[DD-RSH-CAM] monoclinic Al7BN8 (space group Cm), Zr_Al center, 4b site (0.34, 0.24, 0.17) (remark: further charges may be stable): E(+/0) - E_VBM = 4.27 eV, E_CBM - E(+/0) = 1.70 eV, E(0/-) - E_VBM = 4.76 eV, E_CBM - E(0/-) = 1.20 eV, E(-/3-) - E_VBM = 5.65 eV, E_CBM - E(-/3-) = 0.32 eV
[DD-RSH-CAM] SrAs2O6 (space group P-31m), interstitial O: E(2+/+) - E_VBM = 2.26 eV, E_CBM - E(2+/+) = 5.35 eV, E(+/0) - E_VBM = 3.41 eV, E_CBM - E(+/0) = 4.20 eV, E(0/2-) - E_VBM = 5.96 eV, E_CBM - E(0/2-) = 1.65 eV
[r2SCAN+rVV10 with HSE06 band edges] triclinic SrSbS2F (space group P-1), H_i center (remark: further charges may be stable): E(+/-) - E_VBM = 1.84 eV, E_CBM - E(+/-) = 0.21 eV
[r2SCAN+rVV10 with HSE06 band edges] 2H-MoS2 (space group P63/mmc), Cu on Mo's site: E(0/-) - E_VBM = 0.55 eV, E_CBM - E(0/-) = 0.92 eV, E(-/2-) - E_VBM = 1.04 eV, E_CBM - E(-/2-) = 0.43 eV